Computed values

- Ca2MgWO6 [P21/c], La on Ca's site: r2SCAN with HSE06 band edges (remark: further charges may be stable) transition level above valence band (+1/0) 3.95 eV, transition level below conduction band (+1/0) 0.90 eV
- K2SrTc2O5F2 [P4/nmm]: DFT (r2SCAN) volume 14 Å³ per atom
- Ba$_4$Fe$_3$Cr(SO$_4$)$_8$ [P-1]: r2SCAN+U (remark: the magnetic order is undecided) net magnetic moment 0.0 μB per atom
- CrO(AsO$_4$) [P2$_1$/c]: r2SCAN+U+rVV10 energy above hull 55 meV/atom, density 4.41 g/cm³
- beta-copper pyrophosphate: r2SCAN+U mean spins with what they induce (Cu) 1 μB
- PtPd$_2$Au [P4/mmm]: EAM (force field) lowest optical phonon at the zone centre (negative if imaginary) 95.55 cm⁻¹
- Tm$_5$Mg$_2$S$_8$ [Immm]: DFT (r2SCAN) least plasma energy over polarisations 4.00 eV, ratio of the second-greatest to the greatest of the three principal plasma energies 1, share of sunlight that a flat surface absorbs 55 %, transmittance of daylight through a film 200 nm thick 9 %, plasmonic quality −ε1/ε2 at 555 nm 0.00, reflectance at 555 nm 7 %
- Ti$_2$ZnN [Cmcm]: hybrid DFT (HSE06) volume 13 Å³ per atom
- M-yttrium tantalate, +1% uniaxial strain along [100]: DFT (PBEsol) lowest optical phonon at the zone centre (negative if imaginary) 111.1 cm⁻¹
- Rb2AgBr7 [I4/mmm]: hybrid DFT (HSE06) computed smallest direct gap 1.286 eV, hole mass (harmonic mean over directions) 0.557 m_e
- Rh$_2$VSi [Cmcm]: DFT (r2SCAN) net magnetic moment 0.0 μB per atom
- Nb3Ti on amorphous HfO2: r2SCAN with HSE06 band edges (remark: a learned potential made the glass; doubtful) hole barrier 4.103 eV
- barium trimolybdate [P2$_1$/c], Mn dopant on a Mo site (MnMo), site 4e at 0.35 0.63 0.41, in the growth that favours it most: r2SCAN with HSE06 band edges (remark: further charges may be stable) formation energy with Fermi level at valence band top (charge 0) 2.75 eV, formation energy with Fermi level at valence band top (charge -1) 5.43 eV, formation energy with Fermi level at valence band top (charge -2) 8.31 eV
- VPd$_2$/c-BN(001) contact: DFT (r2SCAN) interface energy 3.64 J/m²
- Na$_2$Ca$_3$PbO$_6$ [C2/m]: DFT (r2SCAN) electron mass (at 9° from the normal to the ab plane) 0.40 m_e, electron mass (at 9° from a) 0.50 m_e, electron mass (along b) 0.57 m_e
- BaSrZn$_2$ [R3m]: r2SCAN+rVV10 net magnetic moment 0.0 μB per atom
- Sr$_2$Zn$_3$Ga$_4$Sn [P-4m2]: DFT (r2SCAN) permittivity at 633 nm (ε1) 4.3, permittivity at 633 nm (ε2) 24
- SrPdAs [P-6m2]: DFT (r2SCAN) interband ε2 (0.5 eV) 3.9, interband ε2 (0.75 eV) 4.6, interband ε2 (1 eV) 24, interband ε2 (1.25 eV) 4.7, interband ε2 (1.5 eV) 2.3, interband ε2 (2 eV) 8.7
- Zn$_7$Al [Fm-3m]: DFT (PBEsol) formation energy 0.0 eV per atom
- Sn(SO4)2·2H2O [P21/c]: r2SCAN+rVV10 (remark: without LO-TO splitting) highest zone-center phonon frequency 3045 cm⁻¹
- CaFeTeO6 [P312]: r2SCAN+U (remark: Force constants that were fitted to randomly displaced supercells do give a clearly imaginary mode, which these waves may have missed) mean on site force constant (Ca) 99 N/m, mean on site force constant (Fe) 384 N/m, mean on site force constant (Te) 695 N/m, mean on site force constant (O) 221 N/m
- Ba$_2$OsO$_5$(OH) [Cm]: hybrid DFT (HSE06) computed band gap 1.5 eV
- BaCo4Sb2O12 [I4/m], at 300 K: r2SCAN+U median free path (heat carriers) 49 nm, median speed (heat carriers) 3.2 km/s, median lifetime (heat carriers) 15 ps
- ScFe$_4$Si$_2$ [P4$_2$/mnm], (001) slab, 9.3 Å film: HISS (remark: doubtful: it includes the strain energy of another functional's geometry) surface energy 1.5 J/m²